Ba2SnTeS6 (Pmn21) by GGA-PBEsol => mean electron effective mass 0.71 electron masses
HoCu4Au (F-43m, cubic) by r²SCAN => shear modulus 45.8 GPa, Young's modulus 123 GPa, Poisson ratio 0.35, density 11.8 g/cm³, hydrostatic bulk modulus 135 GPa, universal anisotropy index 0.01
Hg7Se3Te4 (Cm), Ag substituting for Hg (site 6 of 7), 1 in 21 by LDA (remark: doubtful: it includes the strain energy of another functional's geometry) => substitution energy 0.55 eV
Ti4O5 (I4/m, tetragonal) by r²SCAN+rVV10 => formation energy -3.03 eV per atom
Eu2GaAl (R3m, rhombohedral) by HSE06+D3(BJ) => formation energy -0.34 eV per atom
CaMgGa (Pnma, orthorhombic) by r²SCAN => states at the Fermi level per eV per atom of its element (Ca 3d) 0.54, states at the Fermi level per eV per atom of its element (Ga 4s) 0.025, states at the Fermi level per eV per atom of its element (Ga 4p) 1.20
GaTi3N2 (P63/mmc) by GGA-PBEsol => net magnetic moment 0.00 μB per atom
(110) CoAlSi surface (F-43m, cubic), NM calculation by r²SCAN => work function 4.67 eV
RbPuTiCl6 (C2/c, monoclinic) by r²SCAN+U+rVV10 => formation energy -2.18 eV per atom
monoclinic AlNbO4(001)/cubic InP(100) interface by r²SCAN+rVV10 with HSE06 band edges => valence offset (film less substrate) -4.11 eV, conduction offset (film less substrate) -0.381 eV
Y2PdSn4 (Amm2, orthorhombic) by r²SCAN => mean Bader basin volume (Y) 17.7 Å³, mean Bader basin volume (Pd) 23.1 Å³, mean Bader basin volume (Sn) 29.1 Å³
hexagonal Ho(0001) on a monoclinic Y2SiO5(11-1) substrate, fit 2 by r²SCAN+rVV10 => shortest distance across 2.19 Å, interface dipole 1.59 eV
KGa6 (Pm-3m, cubic) by r²SCAN => volume 30.6 Å³ per atom
KVTeO6 (Cc, monoclinic), temperature: 300 by Boltzmann equation in the hybrid HSE06 => mean lattice thermal conductivity in HSE06 at 300 K 1.4 W/(m K), lattice thermal conductivity in its worst direction at 300 K by the Boltzmann equation in HSE06 1.26 W/(m K), ratio of the best direction's lattice thermal conductivity to the worst's at 300 K by the Boltzmann equation in HSE06 1.22, mean width of the phonons, as a share of their frequency, in HSE06 at 300 K 5.3 %, share of the lattice thermal conductivity that is tunnelling between modes at 300 K by the Boltzmann equation in HSE06 54.83 %
RbCmSiS4 (Pnma, orthorhombic) by r²SCAN+rVV10 => energy above hull 0.0 meV/atom, cohesive energy 4.77 eV/atom, density 4.55 g/cm³, net moment 0.00 μB per formula unit, formation energy with spin-orbit coupling -1.601 eV/atom
bcc K(111) on an orthorhombic Y3TaO7(110) substrate by r²SCAN+rVV10 (remark: this method failed a lab check: work of separation) => work of separation 0.599 J/m²